Computed values

compound  symmetry  theory  shear modulus of elasticity [GPa]  Young's modulus of elasticity [GPa]  Poisson's ratio  crystal density [g/cm3]  bulk modulus B [GPa]  universal elastic anisotropy (A<sub>U</sub>)  observed
IO<sub>2</sub>  P2<sub>1</sub>/c  r2SCAN+rVV10  21.7  52.8  0.22  5.56  30.7  0.61  density = 4.97 g/cm³